Computed values

1. IrPtB [P21/m]: DFT-r2SCAN L* 82, colour parameter a* 2, b* 10, CIELAB chroma C* 10
2. YbHg3 [P63/mmc]: DFT-r2SCAN avg. Bader vol. (Yb) 16.9 Å^3, avg. Bader vol. (Hg) 26.3 Å^3
3. non-crystalline Ta–Al–O (27.1 at.% Ta, 2 at.% Al and 70.8 at.% O): DFT-r2SCAN (remark: a learned potential made the glass) static dielectric constant ε_0 18.526
4. CaCu2SiS4 [I-42m]: DFT-r2SCAN static dielectric constant 9.9
5. FePd6Pt5 [Immm]: r2SCAN with spin–orbit coupling net spin magnetization 0.44 T
6. La3InTe2 [Immm], (011) surface, ending in Te over La and Te and, on the other side, ending in La over In: r2SCAN+rVV10 surface energy averaged over both terminations 1.04 J/m², directionally averaged mean tensile surface stress f 0.4 N/m
7. CsPbNpTe3 [P21/m]: r2SCAN+rVV10 magnetization 0.18 T
8. Cu2AuSiS4 [I-42m]: DFT-r2SCAN spectral reflectance R(λ) at 450 nm 23 %, spectral reflectance R(λ) at 550 nm 17 %, spectral reflectance R(λ) at 633 nm 13 %, spectral reflectance R(λ) at 650 nm 12 %
9. SrRhSi2 [P21/m]: DFT-r2SCAN bulk elastic modulus 102 GPa
10. Cu2AgAu6 [C2/m]: DFT-r2SCAN spectral reflectance R(λ) at 450 nm 47 %, spectral reflectance R(λ) at 550 nm 61 %, spectral reflectance R(λ) at 633 nm 75 %, spectral reflectance R(λ) at 650 nm 79 %
11. CrCoSi [Pnma], (001) surface, top layer Cr, then Si, from the bulk band edges: DFT-r2SCAN surface ionization potential 4.31 eV
12. perovskite KMgF3 [Pm-3m], electrons: HSE06 with spin–orbit coupling thermoelectric power at 600 K and a carrier density of 1e+18 cm⁻³ -498 μV/K, thermoelectric power at 600 K and a carrier density of 1e+19 cm⁻³ -302 μV/K, thermoelectric power at 600 K and a carrier density of 1e+20 cm⁻³ -127 μV/K
13. Rb2Na3ReO6 [C2/m], Co atom occupying a Re lattice site: r2SCAN with HSE06 band edges (remark: further charges may be stable) (+/0) thermodynamic transition level above the valence band edge 1.57 eV, (+/0) thermodynamic transition level below the conduction band edge 1.97 eV, (0/2−) thermodynamic transition level above the valence band edge 2.64 eV, (0/2−) thermodynamic transition level below the conduction band edge 0.90 eV
14. Cs4Ce3ThTe8 [R-3m]: r2SCAN+rVV10 net magnetization 0.08 μB per atom
15. Pt7Ge2B2 [Cmmm]: DFT-r2SCAN mean Bader effective charge Q_B of Pt -0.31 e, mean Bader effective charge Q_B of Ge 0.69 e, mean Bader effective charge Q_B of B 0.40 e
16. PtS2 (platinum disulphide) [R-3m], 600 K: r2SCAN+rVV10 third-order anharmonic force in classically sampled thermal configurations as a percent of the harmonic force 18, percentage share of four-phonon interactions in the scattering of heat-conducting phonons 13, tunnelling contribution as a percentage of thermal conductivity 0.00
17. FeRu2Al [R-3m]: DFT-PBEsol density of states within about 0.4 eV of the Fermi energy 0.713 states/eV per atom, isotropic shear modulus μ (Hill approximation) 122.2 GPa, Young's modulus E in the Hill approximation 313.5 GPa, elastic stiffness constant C11 424.2 GPa, elastic stiffness constant C12 158.9 GPa, elastic stiffness constant C13 138.9 GPa
18. Ag9Si2O8(NO3) [P1]: DFT-r2SCAN EFG tensor eigenvalue V_zz for N -1.56 ×10²¹ V/m², EFG asymmetry (N) 0.02, magnitude of e²qQ/h at the N site 0.771 MHz, maximum nitrogen nuclear quadrupole resonance (NQR) frequency 0.583 MHz
19. HoYSe2Br2 [Pmm2]: r2SCAN+rVV10 (remark: 4f levels left out) hull distance 0.0 meV per atom, ρ 5.22 g/cm3
20. TiTa5Ir2 [P-4m2]: DFT-r2SCAN avg. Bader vol. (Ti) 10.0 Å^3, avg. Bader vol. (Ta) 15.2 Å^3, avg. Bader vol. (Ir) 23.8 Å^3
21. MnPt3O8 [R-3m], 300 K: r2SCAN+rVV10 κ_L,a 130 W/m·K, phonon thermal conductivity along b 130 W/m·K, c-axis phonon thermal conductivity k_ph 5.2 W/m·K
22. LaHf2F11 [Ibam]: DFT-r2SCAN mean atomic volume 15.6 Å3/atom
23. RuAsSe [P21], O atom occupying a Se lattice site, Wyckoff position 2a (0.16, 0.37, 0.57): r2SCAN with HSE06 band edges (0/−) thermodynamic transition level above the valence band edge 1.28 eV, (0/−) thermodynamic transition level below the conduction band edge 0.41 eV, (−/2−) thermodynamic transition level above the valence band edge 1.37 eV, (−/2−) thermodynamic transition level below the conduction band edge 0.32 eV
24. LaSc5O9 [Cm], -0.8% uniaxial strain along [010]: DFT-r2SCAN static dielectric constant 22.5